First-principles data

r2SCAN+rVV10 run on hexagonal Mn₅Ge₃(0001)/hexagonal indium nitride (0001)B interface, lattice match 2 finished: shortest distance across = 1.91 Å, interface dipole = -1.54 eV
r2SCAN+rVV10 run on tetragonal InGaAs₂(001) [zincblende (100)]/tetragonal cadmium germanium arsenide (100) interface, lattice match 4 finished: shortest distance across = 2.40 Å
r2SCAN+rVV10 run on cubic yttrium antimonide (100)/rhombohedral tellurium trioxide (123̄2) interface finished: shortest distance across = 2.05 Å, interface dipole = -2.64 eV
r2SCAN+rVV10 run on Fm-3m CaS(100) on Pm-3m SrZrO3(100) finished: shortest distance across = 2.34 Å, interface dipole = 1.88 eV
r2SCAN+rVV10 run on tetragonal niobium phosphide (001)/hexagonal niobium nitride (101̄0) interface finished: shortest distance across = 2.02 Å
r2SCAN+rVV10 run on monoclinic protactinium pentachloride (110)/cubic silicon(111) interface finished: shortest distance across = 2.20 Å
r2SCAN+rVV10 run on cubic dititanium carbide (100)/orthorhombic antimony selenide (100) interface finished: shortest distance across = 2.30 Å, interface dipole = -0.76 eV
r2SCAN+rVV10 run on tetragonal boron arsenate (100)/tetragonal cadmium silicon arsenide (110) interface finished: shortest distance across = 1.62 Å
r2SCAN+rVV10 run on cubic Co₂MnGa(110)/orthorhombic yttrium scandate (001) interface finished: shortest distance across = 1.93 Å, interface dipole = 1.51 eV
r2SCAN+rVV10 run on orthorhombic nickel monosilicide (001)/cubic Ca₃BiN(110) interface finished: shortest distance across = 1.77 Å, interface dipole = 3.15 eV
r2SCAN+rVV10 run on cubic silver(110)/cubic scandium oxide (110) interface finished: shortest distance across = 2.40 Å, interface dipole = 1.11 eV
r2SCAN+rVV10 run on rhombohedral PtCoO₂(011̄2)/cubic zinc gallate (110) interface finished: shortest distance across = 1.92 Å, interface dipole = -0.570 eV
r2SCAN+rVV10 run on I41/amd Mo2N(001) on Pbam PbZrO3(001) finished: shortest distance across = 2.09 Å, interface dipole = 1.02 eV
r2SCAN+rVV10 run on cubic titanium nitride (100)/trigonal Ge₂As₂Te₅(0001) interface finished: shortest distance across = 3.07 Å, interface dipole = -1.40 eV
r2SCAN+rVV10 run on Pm-3m TmMg(110) on Pnma Ca2GeO4(010) finished: shortest distance across = 2.13 Å, interface dipole = 2.29 eV
r2SCAN+rVV10 run on cubic aluminum(110)/indium monoselenide (0001) (P6₃/mmc) interface finished: shortest distance across = 2.87 Å, interface dipole = -0.0806 eV